DFT results

When Ru4 Sc3 V1 (space group R-3m, No. 166) is calculated with r²SCAN, the volume of the unit cell (hexagonal axes) is 372.6 Å³ and the number of formula units Z is 3. When C4 Ta7 Zr1 (space group P3m1, No. 156) is calculated with PET-MAD-S 1.6 (machine-learned potential), the conventional cell volume is 169.5 Å³ and the number of formula units Z is 1. We ran GGA-PBEsol on Co8 Cr1 Ti1 W2 (space group P3m1, No. 156) and found that its unit-cell volume is 137.3 Å³ and its number of formula units Z is 1. When Cr2 N5 Nb2 V1 (space group R3m, No. 160) is calculated with MACE-MPA-0 (machine-learned potential), the cell volume (hexagonal axes) is 283.5 Å³ and the number of atoms in the cell is 30. We ran r²SCAN on Ga4 Hg1 P4 Se1 (space group R3m, No. 160) and found that its cell volume V (hexagonal axes, 30 atoms) is 650.4 Å³ and its volume per atom is 21.68 Å³. When Hf1 Si4 Ta2 Zr1 (space group Pmm2, No. 25) is calculated with GGA-PBEsol, the cell volume V is 133.0 Å³ and the number of formula units Z is 1. When magnesium oxide (space group P4/mmm, No. 123) is calculated with rev-vdW-DF2, the unit cell volume (2 atoms) is 32.12 Å³. When As2 Ba1 Ca1 Li2 (space group P-3m1, No. 164) is calculated with GGA-PBEsol, the volume of the unit cell is 138.7 Å³ and the number of formula units Z is 1. When O4 Pb1 Zn2 (space group Fd-3m, No. 227) is calculated with r²SCAN, the cell volume is 680.8 Å³ and the number of atoms in the cell is 56. We ran PBE+U on Cu1 Mn3 O9 P2 (space group P-1, No. 2) and found that its unit cell volume is 366.3 Å³ and its number of formula units Z is 2. We ran r²SCAN on Al1 Co3 Hf2 (space group P6_3/mmc, No. 194) and found that its conventional cell volume (Z = 2) is 166.3 Å³. We ran r²SCAN+rVV10 on K1 Pr1 Se2 Sn1 Te1 (space group P3m1, No. 156) and found that its cell volume (Z = 1) is 192.6 Å³.